Formula, Space group, Theory, Result
TaZrCN, P3m1, PET-OMat-S (machine-learned potential), conventional cell volume (Z = 1) 48.20 Å³
CrNbC2, Pmm2, HSE06 hybrid DFT, cell volume 38.81 Å³; number of formula units Z 1
L1₂-ordered Pt3Ag, -, DFT-LDA, cell volume V 59.90 Å³; number of atoms in the cell 4
BaCu4Sb2, R-3m, r2SCAN meta-GGA, unit cell volume (hexagonal axes) 432.2 Å³; number of atoms in the cell 21